Calculated properties

With r2SCAN+rVV10, we obtain for GaPSe4 (P222) a ΔE_hull of 45 meV per atom, a cohesive energy per atom of 3.20 eV per atom and a D_calc of 4.11 g/cm^3.

With r²SCAN, we obtain for Pb3(B3O7)(NO3) (Pnma) a ΔE_hull of 0.0 meV per atom, a cohesive energy per atom of 5.28 eV per atom, a D_calc of 5.94 g/cm^3 and an E_form (SOC) of -1.684 eV per atom.

Calculations on LiHoO2 (P21/c) with r²SCAN (remark: 4f levels left out) yield a ΔE_hull of 13 meV per atom and a D_calc of 6.67 g/cm^3.

Calculations on Cs2PbI2Br2 (I4/mmm) with r2SCAN+rVV10 yield a ΔE_hull of 14 meV per atom, a cohesive energy per atom of 3.00 eV per atom, a D_calc of 4.52 g/cm^3 and an E_form (SOC) of -1.458 eV per atom.

With r2SCAN+U, we obtain for BeVF5 (C2/c) a ΔE_hull of 10 meV per atom and a D_calc of 3.06 g/cm^3.

With r2SCAN+rVV10, we obtain for C12H16N2O4 (P-1) a ΔE_hull of 272 meV per atom, a cohesive energy per atom of 4.65 eV per atom and a D_calc of 1.45 g/cm^3.

Calculations on NaH2I (Pmmn) with r2SCAN+rVV10 yield a ΔE_hull of 43 meV per atom, a cohesive energy per atom of 2.51 eV per atom, a D_calc of 2.61 g/cm^3 and an E_form (SOC) of -0.688 eV per atom.

Calculations on Zn2V3O8 (C2/m) with r2SCAN+U yield a ΔE_hull of 46 meV per atom and a D_calc of 4.94 g/cm^3.

Calculations on Pb2HgNpO8 (Cmmm) with r²SCAN yield a ΔE_hull of 73 meV per atom, a cohesive energy per atom of 4.26 eV per atom, a D_calc of 9.31 g/cm^3 and an E_form (SOC) of -1.469 eV per atom.

With r²SCAN, we obtain for MgCd2O3 (Cmc21) a ΔE_hull of 85 meV per atom, a cohesive energy per atom of 3.81 eV per atom and a D_calc of 5.64 g/cm^3.

Calculations on K3LiU3S8 (R-3m) with r2SCAN+rVV10 yield a ΔE_hull of 33 meV per atom, a cohesive energy per atom of 4.84 eV per atom, a D_calc of 4.49 g/cm^3 and an E_form (SOC) of -1.714 eV per atom.

Calculations on Tl2GdP2S7 (C2/m) with r2SCAN+rVV10 yield a ΔE_hull of 0.0 meV per atom, a cohesive energy per atom of 4.02 eV per atom, a D_calc of 4.75 g/cm^3 and an E_form (SOC) of -0.854 eV per atom.